DFT results

r2SCAN meta-GGA gives silver in copper at 550 K a GB segregation free energy of -0.374 eV, a minimum segregation energy of -0.613 eV and a solute-induced volume change ΔV per solute atom of 6.21 Å3.
r2SCAN meta-GGA gives arsenic in molybdenum at 700 K a GB segregation free energy of -1.160 eV, a minimum segregation energy of -1.666 eV and a solute-induced volume change ΔV per solute atom of -1.604 Å3.